Calculated properties

Co4GeO8 (F-43m)
functional: DFT (r2SCAN)
unit cell volume: 503.9 Å³
number of formula units Z: 4
volume per atom: 9.690 Å³

Ca2 La1 O6 Ta1 (Pmm2, no. 25)
functional: DFT-PBEsol
unit cell volume (10 atoms): 169.0 Å³
volume per atom: 16.90 Å³

Mg4 N5 Re1 (P-1, no. 2)
functional: DFT-PBEsol
unit cell volume (Z = 2): 257.0 Å³

As1 Ge1 Mg1 P1 (I2_12_12_1, no. 24)
functional: DFT-PBEsol
unit cell volume: 371.3 Å³
number of formula units Z: 4

Al3 Ni1 Pt1 Rh1 (P4mm, no. 99)
functional: MACE-MPA-0 (machine-learned potential)
unit cell volume: 80.16 Å³
number of atoms in the cell: 6
volume per atom: 13.36 Å³

Co1 Fe1 Ni1 Pt1 (Pmmm, no. 47)
functional: DFT (r2SCAN)
unit cell volume (4 atoms): 49.26 Å³
volume per atom: 12.31 Å³

Bi1 Ge4 Ni2 Y4 (C2/m, no. 12)
functional: DFT (r2SCAN)
unit cell volume: 449.7 Å³
number of formula units Z: 2
volume per atom: 20.44 Å³

wurtzite zinc telluride (P6_3mc, no. 186)
functional: PET-MAD-S 1.6+D3(BJ) (machine-learned potential)
unit cell volume: 111.9 Å³
number of atoms in the cell: 4
volume per atom: 27.97 Å³